We ran DFT-LDA on the Pt-Ni-Pd compound Pt2NiPd2 (Cm, no. 8) (remark: another spin order may be lower) and found that its magnetic moment is 1.48 μB per formula unit.